Computed values

Calculations on Ta3NbW2 [P4/mmm] with PET-OMat-S (machine-learned potential) yield a cell volume V of 104.8 Å³ and a number of formula units Z of 1. With PBEsol, we obtain for anatase TiO2 [I41/amd] a cell volume V of 136.2 Å³ and a number of atoms in the cell of 12. Calculations on Mg2ZnO3 [I4/mmm] with AM05 yield a cell volume V of 115.3 Å³ and a number of atoms in the cell of 12. Calculations on monoclinic InZnAs2 (indium zinc arsenide) [P2/m] with HSE06 yield a cell volume V of 86.76 Å³ and a number of atoms in the cell of 4. Calculations on rock-salt AlN with vdW-DF-C09 yield a cell volume V (Z = 4) of 67.63 Å³. With PET-OMat-S (machine-learned potential), we obtain for cubic NaI (sodium iodide) [F-43m] a cell volume V (8 atoms) of 368.1 Å³. Calculations on CdZnS2 [Ima2] with r²SCAN yield a cell volume V of 716.0 Å³ and a number of formula units Z of 8. Calculations on NiAs-type BeTe [P63/mmc] with PBEsol yield a cell volume V (Z = 2) of 74.82 Å³ and a volume per atom of 18.70 Å³. With r²SCAN, we obtain for tetragonal LaPd2SbP [P4/nmm] a cell volume V of 205.3 Å³ and a number of atoms in the cell of 10. Calculations on monoclinic SnSiO4 [P2] with SevenNet-0 (machine-learned potential) yield a cell volume V of 287.6 Å³, a number of formula units Z of 3 and a volume per atom of 15.98 Å³. Calculations on WPdGe2 [P21] with PBE yield a cell volume V (8 atoms) of 126.6 Å³ and a volume per atom of 15.83 Å³. With HSE06, we obtain for α-Cu3V2O8 [P-1] a cell volume V (Z = 1) of 165.2 Å³. Calculations on trigonal Li-Ac-Bi compound Li3AcBi2 [P-3m1] with SevenNet-l3i5 (machine-learned potential) yield a cell volume V (6 atoms) of 159.3 Å³. Calculations on trigonal In3Ga3Sb2As4 [P3m1] with SCAN yield a cell volume V of 329.8 Å³, a number of atoms in the cell of 12 and a volume per atom of 27.49 Å³. With SCAN, we obtain for trigonal GaB3As3Sb [P3m1] a cell volume V of 135.0 Å³ and a number of formula units Z of 1. Calculations on Hf2Fe7 [C2/m] with r²SCAN yield a cell volume V (18 atoms) of 245.9 Å³. Calculations on monoclinic TiTaC (titanium tantalum carbide) [P21/m] with optB88-vdW yield a cell volume V of 81.20 Å³, a number of formula units Z of 2 and a volume per atom of 13.53 Å³. Calculations on Sr(SH)I [P63mc] with HSE06+D3 yield a cell volume V of 225.4 Å³, a number of formula units Z of 2 and a volume per atom of 28.17 Å³. With HSE06, we obtain for tetragonal MgCo2B2 (magnesium cobalt boride) [I4/mmm] a cell volume V (10 atoms) of 95.29 Å³ and a volume per atom of 9.529 Å³. With PET-OMat-S (machine-learned potential), we obtain for hexagonal La2PtAs2 (lanthanum platinum arsenide) [P63/mmc] a cell volume V (10 atoms) of 255.1 Å³. Calculations on orthorhombic Sr-Pd-Zn compound Sr3Pd2Zn3 [Cmcm] with r²SCAN yield a cell volume V (32 atoms) of 796.8 Å³ and a volume per atom of 24.90 Å³. Calculations on orthorhombic CdSnSb2 (cadmium tin antimonide) [Pmn21] with PET-OMat-S (machine-learned potential) yield a cell volume V (8 atoms) of 292.3 Å³. Calculations on β-Na2S2 [P63/mmc] with HSE06 yield a cell volume V of 178.5 Å³, a number of atoms in the cell of 8 and a volume per atom of 22.31 Å³. With PET-OMat-S (machine-learned potential), we obtain for orthorhombic Ni-Fe compound Ni3Fe [Pmmn] a cell volume V of 87.88 Å³, a number of atoms in the cell of 8 and a volume per atom of 10.98 Å³.